DFT results

DFT-PBEsol gives triclinic Au2ZnGeTe2Se2 in P1 a hole mass (harmonic mean over directions) of 0.434 m_e, a shear modulus (Hill average) of 8.90 GPa, a Young's modulus (Hill average) of 23.84 GPa, a Poisson's ratio (Hill average) of 0.340 and a longitudinal speed of sound in a polycrystal of 2.196 km/s.
DFT-r2SCAN gives monoclinic TbP5O14 in P2_1/c a density of 3.58 g/cm³ and an energy above competing phases of -25 meV/atom.
isotropic Eliashberg theory in r2SCAN predicts that cubic AgAuZn2 in Fm-3m has a superconducting temperature by isotropic Eliashberg theory of 0.3 K.
DFT-PBEsol predicts that monoclinic TiRhCu in C2/c (+4.5% biaxial (010) strain at constant perpendicular cell length) has a lowest optical phonon at the zone centre (negative if imaginary) of 36.76 cm⁻¹.
DFT-r2SCAN gives Ca2Au15Bi2 in R-3m a states at the Fermi level per eV per atom of its element (Ca 3d) of 0.25, a states at the Fermi level per eV per atom of its element (Au 5d) of 0.092, a states at the Fermi level per eV per atom of its element (Bi 6s) of 0.045 and a states at the Fermi level per eV per atom of its element (Bi 6p) of 0.58.
r2SCAN+U+rVV10 gives monoclinic VSbF2 in C2/m an energy of formation of -2.0 eV/atom.
DFT-r2SCAN predicts that amorphous W0.6Zr0.26Ta0.14 alloy (remark: a learned potential made the glass; this method failed its lab check) has a total thermal conductivity at 300 K of 5.43 W/(m K), an electronic thermal conductivity at 300 K of 4.88 W/(m K) and a vibrational thermal conductivity at 300 K of 0.54 W/(m K).
DFT-r2SCAN predicts that ZrNbAs in I4/mmm has a volume of 18 Å³/atom.
DFT-r2SCAN gives TmVO4 in I41/amd an electrons per atom (filled shells, Tm 5d) of 1.1, a band centre from the valence band top (filled shells, Tm 5d) of -2.68 eV, an electrons per atom (filled shells, V 3d) of 2.9, a band centre from the valence band top (filled shells, V 3d) of -3.07 eV, an electrons per atom (filled shells, O 2p) of 4.8 and a band centre from the valence band top (filled shells, O 2p) of -2.00 eV.
DFT-PBEsol predicts that monoclinic KNa2TlBrCl3 in Pm ((001) biaxial strain, ε = -3%) has a lowest optical phonon at the zone centre (negative if imaginary) of 44.89 cm⁻¹.
r2SCAN+U+rVV10 predicts that rhombohedral CsMgMn2I8 in R-3 has a states at the Fermi level per eV per atom of its element (Mn 3d) of 0.20 and a states at the Fermi level per eV per atom of its element (I 5p) of 0.86.
DFT-r2SCAN gives tetragonal CaAgZn2F8 in I-4m2 an energy above hull of 127 meV/atom, a cohesive energy of 3.81 eV/atom and a density of 4.17 g/cm³.